Simulation summary

We ran vdW-DF on a neutral Mg antisite on the Cl site (Mg_Cl) (next to 2 Mg and 1 Mn) in a sheet of MnMg2Cl6 (27-atom cell) (remark: doubtful) and found that its electron affinity is 4.3 eV.